{"formula": "Al2ZnHf", "sg": "P4/mmm", "case": "(101) slab", "xc": "r2SCAN", "E_surf [J/m2]": 1.9}
{"formula": "FePTe", "sg": "P2_1/c", "case": "(010) slab, without spin polarization", "xc": "r2SCAN", "E_surf [J/m2]": 1.1}
{"formula": "Ti10Sn3Sb3", "sg": "P-62m", "case": "(10-12) surface", "xc": "r2SCAN+rVV10", "E_surf [J/m2]": 1.4}
{"formula": "VTi4Ge3", "sg": "I4/mcm", "case": "(001) slab", "xc": "r2SCAN", "E_surf [J/m2]": 1.8}
{"formula": "TaGe", "sg": "Pnma", "case": "(110) surface", "xc": "r2SCAN", "E_surf [J/m2]": 1.0}
{"formula": "TlTi2C MAX phase", "case": "(0001) slab, a half-occupied layer of Tl termination above Ti", "xc": "r2SCAN", "E_surf [J/m2]": 1.8}
{"formula": "monoclinic TiO", "case": "(101) slab, TiO termination above TiO", "xc": "r2SCAN", "E_surf [J/m2]": 1.4}
{"formula": "chalcopyrite SnBeAs2", "case": "(112) slab", "xc": "r2SCAN", "remark": "may be polar", "E_surf [J/m2]": 0.9}